Ca2NiPt2 [Immm] by r2SCAN => elastic constant (C44) 26.9 GPa, elastic constant (C55) 21.5 GPa, elastic constant (C66) 55.7 GPa
Mg2FeCuGa4 [Amm2] by r2SCAN => elastic constant (C44) 30.0 GPa, elastic constant (C55) 42.8 GPa, elastic constant (C66) 39.4 GPa
Hf2NiSi [P2_1/m, no. 11] by r2SCAN => elastic constant (C11) 306 GPa, elastic constant (C12) 102 GPa, elastic constant (C13) 89.9 GPa, elastic constant (C22) 229 GPa, elastic constant (C23) 148 GPa, elastic constant (C33) 216 GPa
C6H4Cl2CuN2 [P21/c] by r2SCAN+rVV10 => elastic constant (C11) 24.2 GPa, elastic constant (C12) 6.4 GPa, elastic constant (C13) 11.1 GPa, elastic constant (C22) 23.9 GPa, elastic constant (C23) 11.7 GPa, elastic constant (C33) 30.3 GPa
V6MoRh [Cmmm, no. 65] by r2SCAN => elastic constant (C11) 389 GPa, elastic constant (C12) 141 GPa, elastic constant (C13) 140 GPa, elastic constant (C22) 301 GPa, elastic constant (C23) 222 GPa, elastic constant (C33) 309 GPa
BaIn2P2 [P2_1/m, no. 11] by r2SCAN+rVV10 => elastic constant (C46) 1.7 GPa
scandium zirconate (Sc4Zr3O12) [P-1, no. 2] by r2SCAN => elastic constant (C24) -8.9 GPa, elastic constant (C25) -13.2 GPa, elastic constant (C26) 27.5 GPa, elastic constant (C34) 20.3 GPa, elastic constant (C35) 1.8 GPa, elastic constant (C36) -21.3 GPa
CaAgZnGe2 [I-4m2, no. 119] by r2SCAN => elastic constant (C11) 126 GPa, elastic constant (C12) 34.8 GPa, elastic constant (C13) 44.4 GPa, elastic constant (C33) 138 GPa, elastic constant (C44) 35.8 GPa, elastic constant (C66) 21.0 GPa
Mg2MnTeO6 [R3, no. 146] by r2SCAN+U => elastic constant (C15) -3.2 GPa
Rb2SOF4 [Cmcm, no. 63] by r2SCAN (remark: elastically unstable) => elastic constant (C11) 56.5 GPa, elastic constant (C12) 19.2 GPa, elastic constant (C13) 22.2 GPa, elastic constant (C22) 28.4 GPa, elastic constant (C23) 18.9 GPa, elastic constant (C33) 52.2 GPa
VPd3Pt4 [C2/m, no. 12] by r2SCAN => elastic constant (C44) 126 GPa, elastic constant (C55) 80.1 GPa, elastic constant (C66) 123 GPa, elastic constant (C15) -23.4 GPa, elastic constant (C25) -6.1 GPa, elastic constant (C35) 19.1 GPa
Sr4HfO6 [R-3c, no. 167] by r2SCAN => elastic constant (C11) 149 GPa, elastic constant (C12) 66.4 GPa, elastic constant (C13) 52.6 GPa, elastic constant (C33) 241 GPa, elastic constant (C44) 53.7 GPa, elastic constant (C14) 7.3 GPa
Ca2CuZn4Ga3 [P-4m2] by r2SCAN => elastic constant (C11) 112 GPa, elastic constant (C12) 28.2 GPa, elastic constant (C13) 58.2 GPa, elastic constant (C33) 102 GPa, elastic constant (C44) 26.0 GPa, elastic constant (C66) 26.9 GPa
ScPd6Sn2 [C2/m] by r2SCAN => elastic constant (C44) 57.2 GPa, elastic constant (C55) 39.0 GPa, elastic constant (C66) 57.3 GPa, elastic constant (C15) 18.2 GPa, elastic constant (C25) 1.1 GPa, elastic constant (C35) -22.6 GPa
Ba3CuTa2O9 [C2/m, no. 12] by r2SCAN (remark: elastically unstable) => elastic constant (C44) -2.0 GPa, elastic constant (C55) 78.7 GPa, elastic constant (C66) 47.9 GPa, elastic constant (C15) 16.7 GPa, elastic constant (C25) 15.8 GPa, elastic constant (C35) 19.1 GPa
ZrNi4In [F-43m, no. 216] by r2SCAN => elastic constant (C11) 254 GPa, elastic constant (C12) 143 GPa, elastic constant (C44) 89.9 GPa
Y3CrPt12 [P4/mmm, no. 123] by r2SCAN => elastic constant (C11) 270 GPa, elastic constant (C12) 159 GPa, elastic constant (C13) 158 GPa, elastic constant (C33) 272 GPa, elastic constant (C44) 90.8 GPa, elastic constant (C66) 91.6 GPa
Ba8Bi5As [I-4, no. 82] by r2SCAN+rVV10 => elastic constant (C11) 58.5 GPa, elastic constant (C12) 15.3 GPa, elastic constant (C13) 14.4 GPa, elastic constant (C33) 52.3 GPa, elastic constant (C44) 8.6 GPa, elastic constant (C66) 13.1 GPa
Fe2Ti2O7 [C2/m, no. 12] by r2SCAN+U => elastic constant (C46) 2.8 GPa
Ti5As2S [Pbam] by r2SCAN => elastic constant (C11) 187 GPa, elastic constant (C12) 119 GPa, elastic constant (C13) 108 GPa, elastic constant (C22) 201 GPa, elastic constant (C23) 118 GPa, elastic constant (C33) 240 GPa
Sr2Mg3Al [R-3m, no. 166] by r2SCAN => elastic constant (C11) 62.1 GPa, elastic constant (C12) 18.2 GPa, elastic constant (C13) 15.1 GPa, elastic constant (C33) 63.4 GPa, elastic constant (C44) 21.2 GPa, elastic constant (C14) 4.7 GPa
CuInHfSeS2 [Cmcm, no. 63] by r2SCAN (remark: elastically unstable) => elastic constant (C44) -3.9 GPa, elastic constant (C55) 31.6 GPa, elastic constant (C66) 16.1 GPa
SrLaRh2Al4 [Amm2, no. 38] by r2SCAN => elastic constant (C11) 128 GPa, elastic constant (C12) 72.5 GPa, elastic constant (C13) 43.8 GPa, elastic constant (C22) 153 GPa, elastic constant (C23) 39.3 GPa, elastic constant (C33) 79.9 GPa
CrMnRuGe [F-43m] by r2SCAN => elastic constant (C11) 211 GPa, elastic constant (C12) 140 GPa, elastic constant (C44) 121 GPa